DFT results

compound & space group & theory & result \\
\hline
gamma-SnF2 & P41212 & r2SCAN meta-GGA & depth of the hole polaron level 2.34 eV; hole self-trapping energy 0.76 eV \\
calcite CaCO$_3$ & R-3c & r2SCAN meta-GGA & depth of the hole polaron level 2.10 eV; hole self-trapping energy 0.92 eV; O-centered hole polaron level depth 2.10 eV \\
Na$_2$In$_2$SiS$_6$ & Cc & r2SCAN+rVV10 & depth of the hole polaron level 1.50 eV; hole self-trapping energy 0.468 eV \\